Simulation summary

1. Cs5AgI4 (cesium silver iodide) (space group I4/mmm): r2SCAN+rVV10 electron band mass 0.53 m_e
2. CsBiSSe (space group R3m): DFT-r2SCAN electron band mass 0.23 m_e